Simulation summary

We ran PET-OMat-S (machine-learned potential) on MnP-type chromium monophosphide [Pnma, #62] and found that its volume of the conventional unit cell is 97.49 Å³, its number of formula units Z is 4 and its volume per atom is 12.19 Å³.

We ran GGA-PBEsol on monoclinic AgRbK2Cl4 [P2/m, #10] and found that its cell volume is 235.7 Å³, its number of atoms in the cell is 8 and its volume per atom is 29.46 Å³.

When MgAg6Zn12 [R-3m] is calculated with r2SCAN meta-GGA, the cell volume (hexagonal axes) is 891.5 Å³ and the number of atoms in the cell is 57.

We ran r2SCAN meta-GGA on bismite (bismuth trioxide) and found that its conventional cell volume is 334.0 Å³ and its number of atoms in the cell is 20.

When tetragonal AgBI4 [I-4, #82] is calculated with r2SCAN meta-GGA, the unit cell volume is 444.2 Å³ and the number of atoms in the cell is 12.

We ran PET-OMAD-S (machine-learned potential) on Ge3Si4C3 [Cm] and found that its volume of the conventional unit cell (20 atoms) is 283.0 Å³.

We ran GGA-PBEsol on tetragonal dimolybdenum nitride (Mo2N) [P42/mnm, #136] and found that its conventional cell volume (6 atoms) is 72.85 Å³ and its volume per atom is 12.14 Å³.

When monoclinic ordered Cs0.5Li0.5O [C2/c, #15] is calculated with SevenNet-l3i5 (machine-learned potential) (remark: doubtful: it relaxed to a cell whose proportions differ from the given one's by over 8%), the cell volume (16 atoms) is 346.9 Å³.